{"formula": "ScCsSe2", "sg": "C2/c, monoclinic", "xc": "r2SCAN", "cell volume [Å³]": 629.1, "number of atoms in the cell": 16}
{"formula": "MnFe3Co3", "sg": "Fmm2", "xc": "MEAM (force field)", "cell volume (28 atoms) [Å³]": 322.0}
{"formula": "OsULiO6", "sg": "R3, rhombohedral", "xc": "r²SCAN+U", "cell volume (hexagonal axes) [Å³]": 334.8, "number of formula units Z": 3, "volume per atom [Å³]": 12.40}
{"formula": "Li2Si6O13", "sg": "P-1, triclinic", "xc": "r2SCAN", "cell volume (Z = 2) [Å³]": 535.5}
{"formula": "Ga2MgS2Se2", "sg": "P1, triclinic", "xc": "r2SCAN", "cell volume (7 atoms) [Å³]": 167.5, "volume per atom [Å³]": 23.92}
{"formula": "SmIr2Si2", "sg": "P4/nmm", "xc": "r2SCAN", "cell volume [Å³]": 168.9, "number of formula units Z": 2, "volume per atom [Å³]": 16.89}
{"formula": "Bi2Sr2O3Se2", "sg": "C2, monoclinic", "xc": "r2SCAN", "cell volume [Å³]": 402.7, "number of formula units Z": 2}
{"formula": "AuAgO2H2", "sg": "P1, triclinic", "xc": "r²SCAN+rVV10", "cell volume [Å³]": 759.7, "number of formula units Z": 11, "volume per atom [Å³]": 11.51}